Simulation summary

* MnInF3 (P-1), (010) surface, ending in F over In: r²SCAN+U+rVV10 specific surface energy 0.36 J/m2
* TiPd3 (I4/mmm), (100) surface, 3.9 Å film: r²SCAN specific surface energy 1.94 J/m2
* RuSeS (P213), (201) surface: r²SCAN specific surface energy 1.43 J/m2
* K<sub>6</sub>AlAs<sub>2</sub> (Ibam), (110)-oriented surface: r²SCAN specific surface energy 0.16 J/m2
* Hf<sub>2</sub>Ti<sub>5</sub> (R-3m), (0001)-oriented surface: r²SCAN specific surface energy 1.83 J/m2
* HgGaAlGeP<sub>4</sub> (P2<sub>1</sub>), (001)-oriented surface: r²SCAN specific surface energy 0.67 J/m2
* WPt<sub>3</sub> (I4/mmm), (213)-oriented surface: r²SCAN specific surface energy 2.35 J/m2
* AgZnGaS3 (I-42d), (105) surface: r²SCAN specific surface energy 0.49 J/m2
* CeHf<sub>7</sub>O<sub>16</sub> (P1), (101)-oriented surface: r²SCAN+rVV10 (remark: may be polar) specific surface energy 1.64 J/m2
* tetragonal Mo5Si3 (I4/mcm), (210) surface: r²SCAN specific surface energy 2.61 J/m2
* NbRhNi (Amm2), (010)-oriented surface, 7.2 Å slab: GGA-PBEsol specific surface energy 2.82 J/m2
* Ag8CuMg15Ga7SnS32 (P1), (1-10) surface: r²SCAN (remark: may be polar) specific surface energy 0.59 J/m2
* La<sub>2</sub>C<sub>2</sub>O (C2/c), (010)-oriented surface, 4.3 Å slab: GGA-PBEsol specific surface energy 0.87 J/m2
* Ba<sub>2</sub>SiTe<sub>2</sub>S<sub>2</sub> (P2<sub>1</sub>/m), (10-1)-oriented surface, top layer Ba, then Te: r²SCAN+rVV10 specific surface energy 0.33 J/m2
* SnCuAg2Se4 (No. 82), (100) slab, film thickness 5.9 Å: r²SCAN specific surface energy 0.47 J/m2
* K<sub>5</sub>MnZrTaO<sub>5</sub>F<sub>6</sub> (P4/nmm), (111)-oriented surface: r²SCAN+U+rVV10 specific surface energy 0.85 J/m2